Simulation summary

| compound | space group | theory | result |
|---|---|---|---|
| Sc2VPO8 | I-4m2, no. 119 | DFT-LDA | cell volume V (24 atoms) 258.9 Å³ |
| SnSi | F-43m, no. 216 | GFN1-xTB (tight binding) | cell volume V 219.6 Å³; number of formula units Z 4 |
| HoCsSe2 | R-3m, no. 166 | PET-OMat-S+D3(BJ) (machine-learned potential) | cell volume V (hexagonal axes) 376.9 Å³; number of formula units Z 3; volume per atom 31.41 Å³ |
| CdMg2ZnO4 | Amm2 | MACE-MPA-0+D3(BJ) (machine-learned potential) | cell volume V 218.2 Å³; number of atoms in the cell 16 |
| LuAc2Mg | Fm-3m | r2SCAN meta-GGA | cell volume V 571.5 Å³; number of formula units Z 4; volume per atom 35.72 Å³ |
| HfAg2In | P2/m, no. 10 | PET-OMat-S (machine-learned potential) | cell volume V 81.45 Å³; number of atoms in the cell 4 |
| Ca2Cd6SiGe | P4mm | DFT (PBEsol) | cell volume V (10 atoms) 229.8 Å³ |
| TaW2Sn | Ama2, no. 40 | r2SCAN meta-GGA | cell volume V 276.0 Å³; number of atoms in the cell 16 |
| InAl3As3Sb | Cm, no. 8 | r2SCAN meta-GGA | cell volume V 413.5 Å³; number of formula units Z 2 |
| HfTa2Pt2S10 | C2/m, no. 12 | r2SCAN+D3(BJ) | cell volume V (Z = 2) 601.1 Å³; volume per atom 20.04 Å³ |
| Cd2HgO3 | Imm2, no. 44 | MACE-MPA-0 (machine-learned potential) | cell volume V (Z = 2) 211.9 Å³ |
| Hg2P2Se6 | P-31c | r2SCAN+rVV10 | cell volume V (Z = 2) 503.6 Å³ |
| Ti2SnO6 | P-31m, no. 162 | r2SCAN+U+rVV10 | cell volume V 96.39 Å³; number of formula units Z 1 |
| In2GaAlP4 | R3m, no. 160 | PET-OMAD-S+D3(BJ) (machine-learned potential) | cell volume V (hexagonal axes) 532.1 Å³; number of formula units Z 3 |
| MgSn2As2 | R-3m, no. 166 | MACE-MPA-0 (machine-learned potential) | cell volume V (hexagonal axes, Z = 3) 368.8 Å³ |
| Lu2GaScO6 | P-6m2 | DFT (PBEsol) | cell volume V (Z = 1) 125.2 Å³; volume per atom 12.52 Å³ |
| Rb5LaMo4O16 | P2/m, no. 10 | r2SCAN meta-GGA | cell volume V 475.8 Å³; number of atoms in the cell 26; volume per atom 18.30 Å³ |
| YAgAl | P-62m | r2SCAN meta-GGA | cell volume V 191.4 Å³; number of atoms in the cell 9 |
| ordered Mg0.5Zn0.5Se | Pmn2_1, no. 31 | HSE06 hybrid DFT | cell volume V (8 atoms) 183.1 Å³ |
| TeSe11 | C2 | PBE+D3(BJ) | cell volume V 599.7 Å³; number of atoms in the cell 24 |
| ordered Ba0.25Sr0.75ZrO3 | P-42m, no. 111 | r2SCAN meta-GGA | cell volume V 284.0 Å³; number of atoms in the cell 20 |
| WCdAs2 | P-6m2, no. 187 | r2SCAN meta-GGA | cell volume V 85.00 Å³; number of formula units Z 1 |
| GdNbReB6 | Pmma, no. 51 | r2SCAN meta-GGA | cell volume V (Z = 2) 181.3 Å³ |
| Mg2AgSb | Fm-3m, no. 225 | r2SCAN meta-GGA | cell volume V (16 atoms) 339.9 Å³ |